Calculated properties

formula & symmetry & functional & result \\
\hline
KNa2LiH4 & Cmcm & r2SCAN & K 3p orbital occupancy per atom 6.0; VBM-referenced center of mass of the occupied K 3p partial DOS -13.11 eV; H 1s orbital occupancy per atom 1.6; VBM-referenced center of mass of the occupied H 1s partial DOS -0.99 eV \\
RbMgAlCl$_{6}$ & P$\bar{3}$1c & r2SCAN+rVV10 & Rb 4p orbital occupancy per atom 6.0; VBM-referenced center of mass of the occupied Rb 4p partial DOS -8.34 eV; Al 3p orbital occupancy per atom 1.5; Cl 3p orbital occupancy per atom 5.6; VBM-referenced center of mass of the occupied Cl 3p partial DOS -1.32 eV \\
CsKMnI$_{4}$ & P2$_{1}$/m & r2SCAN+U+rVV10 & Cs 5p orbital occupancy per atom 6.0; VBM-referenced center of mass of the occupied Cs 5p partial DOS -7.48 eV; K 3p orbital occupancy per atom 6.0; VBM-referenced center of mass of the occupied K 3p partial DOS -12.90 eV; Mn 3d orbital occupancy per atom 5.3; VBM-referenced center of mass of the occupied Mn 3d partial DOS -3.46 eV \\
BaAg$_{4}$Zn$_{4}$ & I4/m & r2SCAN & Ba 5p orbital occupancy per atom 6.0; centroid of the occupied Ba 5p PDOS (E$_{F}$ = 0) -14.37 eV; Ag 4d orbital occupancy per atom 9.9; centroid of the occupied Ag 4d PDOS (E$_{F}$ = 0) -5.09 eV; Zn 3d orbital occupancy per atom 10; centroid of the occupied Zn 3d PDOS (E$_{F}$ = 0) -7.54 eV \\